First-principles data

According to r2SCAN+rVV10, I2Sn [C2/m] has a unit cell volume of 690.4 Å³, a number of formula units Z of 6 and a volume per atom of 38.36 Å³. At the DFT-HSE06 level, Al2In2N2PAs [Pmm2] shows a unit cell volume (8 atoms) of 141.4 Å³. At the PET-MAD-S 1.6 (machine-learned potential) level, Hg3P2 [Pn-3m] shows a unit cell volume of 247.5 Å³, a number of atoms in the cell of 10 and a volume per atom of 24.75 Å³. At the DFT-r2SCAN level, La6N4STe [C2/m] shows a unit cell volume of 525.0 Å³, a number of atoms in the cell of 24 and a volume per atom of 21.87 Å³. At the DFT-r2SCAN level, hcp Ni [P6_3/mmc] shows a unit cell volume of 21.11 Å³, a number of atoms in the cell of 2 and a volume per atom of 10.56 Å³. According to r2SCAN+rVV10, Cl6NiPt [R3] has a unit cell volume (hexagonal axes) of 531.1 Å³, a number of atoms in the cell of 24 and a volume per atom of 22.13 Å³. At the DFT-r2SCAN level, Ge2In3MnSc3 [P-62m] shows a unit cell volume of 180.8 Å³ and a number of atoms in the cell of 9. At the DFT-HSE06 level, B2C2Mg [Pnnm] shows a unit cell volume of 91.80 Å³ and a number of formula units Z of 2. According to DFT (LDA), Ga2SSe [R3m] has a unit cell volume (hexagonal axes) of 265.8 Å³ and a number of formula units Z of 3. At the DFT-r2SCAN level, Al2AuCuS4 [I-4] shows a unit cell volume (Z = 2) of 312.8 Å³. According to PET-OMAD-S (machine-learned potential), AlInN2 [P4/mmm] has a unit cell volume of 42.80 Å³ and a number of atoms in the cell of 4. According to r2SCAN+rVV10, C7H4Ag2O6S [C2/c] has a unit cell volume of 1682 Å³, a number of formula units Z of 8 and a volume per atom of 10.51 Å³. According to SevenNet-0 (machine-learned potential), Na2NbO6Ta [R3] has a unit cell volume (hexagonal axes) of 371.7 Å³ and a number of formula units Z of 3. At the DFT-PBEsol level, WTiO4 [Cmmm] shows a unit cell volume (12 atoms) of 128.6 Å³ and a volume per atom of 10.72 Å³. According to DFT-r2SCAN, CsF4Sc [P4/mmm] has a unit cell volume (Z = 1) of 111.4 Å³. At the DFT (LDA) level, Sr2SbTaO6 [I4/m] shows a unit cell volume (20 atoms) of 276.8 Å³ and a volume per atom of 13.84 Å³. According to DFT-r2SCAN, N5NbNiTi2 [Cm] has a unit cell volume (18 atoms) of 194.9 Å³. At the DFT-r2SCAN level, PdHf2S4 [C2/m] shows a unit cell volume of 580.7 Å³, a number of formula units Z of 4 and a volume per atom of 20.74 Å³. At the SevenNet-l3i5 (machine-learned potential) level, Fe4MnNi4Pt [P4mm] (remark: doubtful: it relaxed to a cell whose proportions differ from the given one's by over 8%) shows a unit cell volume of 118.3 Å³, a number of atoms in the cell of 10 and a volume per atom of 11.83 Å³. At the DFT-PBEsol level, Al2CoTa [P4/mmm] shows a unit cell volume of 56.25 Å³ and a number of formula units Z of 1. According to SevenNet-l3i5+D3(BJ) (machine-learned potential), BaSr4Au2O8 [I4/mmm] has a unit cell volume (30 atoms) of 472.6 Å³. At the DFT-r2SCAN level, Cs2F2H4KY [I4/mmm] shows a unit cell volume of 434.4 Å³, a number of formula units Z of 2 and a volume per atom of 21.72 Å³. According to DFT-HSE06, AlAsO4 [Cmmm] has a unit cell volume of 106.8 Å³ and a number of formula units Z of 2. At the PBE+D3(BJ) level, HfSnTe4 [P-3m1] shows a unit cell volume of 180.8 Å³ and a number of formula units Z of 1.